DFT results

Within DFT (r2SCAN), Ir$_{3}$Si$_{2}$ (P-3m1) is found to have a formation energy from the elements of -0.7 eV atom⁻¹.

Pd6AlBi (P4/mmm) was studied in DFT (r2SCAN), where its real part of the dielectric function at 633 nm equals 0.99 and its imaginary part of the dielectric constant at a wavelength of 633 nm equals 38.

α-eucryptite (LiAlSiO$_{4}$) was studied in DFT (r2SCAN), where its formation energy relative to the convex hull equals 0.0 meV atom⁻¹, its cohesive energy of the solid equals 6.07 eV atom⁻¹ and its mass density equals 2.67 g cm⁻³. Measurements on LiAlSiO4 (hexagonal scalenohedral) find a density of 2.64 g/cm³.

Within r2SCAN+rVV10, C$_{8}$H$_{6}$ClNO$_{3}$ (P4$_{3}$) is found to have an electric field gradient V$_{zz}$ at N of -8.23 ×10²¹ V/m², an EFG asymmetry (N) of 0.15, a magnitude of the N quadrupole coupling constant of 4.07 MHz, a highest pure quadrupole resonance frequency of nitrogen of 3.20 MHz, an electric field gradient V$_{zz}$ at Cl of 39.3 ×10²¹ V/m² and an EFG asymmetry (Cl) of 0.05.

Within DFT (PBEsol), Au$_{2}$Al (P6$_{3}$/mmc) is found to have a formation energy from the elements of -0.3 eV atom⁻¹. When Au2Al (γ) is measured, the formation enthalpy is -104.7 kJ/mol.

LiEuAs (Pnma) was studied in hybrid DFT (HSE06), where its calculated minimum direct band gap equals 0.51 eV.

Within DFT (r2SCAN), MoRu (Cmmm) is found to have a nearest-neighbour Mo–Mo distance of 2.50 angstrom and a nearest-neighbour Mo–Ru distance of 2.70 angstrom.

AlVO4 (C2221) was studied in DFT (r2SCAN), where its electron effective mass along c equals 4.0 m_0, its conduction-band effective mass along a equals 4.2 m_0 and its electron effective mass along b equals 4.2 m_0.

RbBeTiTe3 (P21/m) was studied in r2SCAN+rVV10, where its magnitude of the Be quadrupole coupling constant equals 0.157 MHz, its highest pure quadrupole resonance frequency of beryllium equals 0.079 MHz, its electric field gradient V$_{zz}$ at Ti equals -2.94 ×10²¹ V/m², its EFG asymmetry (Ti) equals 0.61, its magnitude of the Ti quadrupole coupling constant equals 17.6 MHz and its highest pure quadrupole resonance frequency of titanium equals 3.62 MHz.

Within r2SCAN+rVV10, monoclinic Cu2HgSnTe3S (No. 8) is found to have a u$_{rms}$(S) along a at 298 K of 0.119 angstrom, a root-mean-square displacement of sulfur atoms along b at 298 K of 0.115 angstrom and an rms thermal displacement of S atoms parallel to c at 298 K of 0.113 angstrom.

Within r2SCAN with HSE06's shift, melt-quenched amorphous SiBO$_{x}$N$_{y}$ (Si:B = 88:12, O:N = 16:84) (remark: a learned potential made the glass) is found to have a calculated Tauc-plot optical bandgap of 4.574 eV and an index of refraction at 633 nm of 1.951.

CaMgAg$_{2}$Sb$_{2}$ (Pm) was studied in DFT (r2SCAN), where its 4d orbital population per Ag atom (occupied states) equals 9.8, its Ag 4d-band center vs. E$_{F}$ (occupied states) equals -5.83 eV, its 5s orbital population per Sb atom (occupied states) equals 1.8, its Sb 5s-band center vs. E$_{F}$ (occupied states) equals -9.81 eV, its 5p orbital population per Sb atom (occupied states) equals 4.5 and its Sb 5p-band center vs. E$_{F}$ (occupied states) equals -2.93 eV.